Simulation summary

crystal, symmetry, case, method, result
MgZn₄S₅, "P3m1, trigonal", "aluminum substituting for magnesium (Al_Mg), 1a position (0, 0, 0.2), optimal growth conditions for forming this defect", r2SCAN with HSE06 band edges, formation energy in the +1 charge state with the Fermi level at the valence band maximum -2.25 eV; formation energy in the 0 charge state with the Fermi level at the valence band maximum 1.15 eV; formation energy in the -1 charge state with the Fermi level at the valence band maximum 5.08 eV
orthorhombic Bi₂MoO₆ (120) on a monoclinic Ca₃V₂O₈ (201) substrate, -, -, r2SCAN+rVV10 with HSE06 band edges, valence band offset ΔEv (positive if lower in Ca₃V₂O₈) 0.749 eV; conduction band offset ΔEc (positive if lower in Ca₃V₂O₈) -1.21 eV
P4/nmm BiOI(001) on P21/m ZrSe3(001), -, -, r2SCAN+rVV10, work of separation W_sep 0.243 J/m2; minimum distance across the interface d_min 3.83 Å; interfacial dipole 0.0365 eV
NiSn₂, "Cmce, orthorhombic", -, r2SCAN, reflectance dip wavelength 430 nm; dip reflectivity R_dip 56 %
Y₆TaNbO₁₄, "C2, monoclinic", -, OFR2, formation energy per atom -3.52 eV per atom
Mg₅NiAg, "P4/mmm, tetragonal", -, r2SCAN, maximum ρλ over the transport axes 10.1 ×10⁻¹⁶ Ω m²
Sc₆GeAs₂Te₃, "C2/m, monoclinic", -, r2SCAN, volume per atom 23.1 Å^3/atom
SiGe₃, "R3m, rhombohedral", -, LDA, lowest optical-branch frequency at the BZ center (negative for an imaginary mode) 53.61 cm-1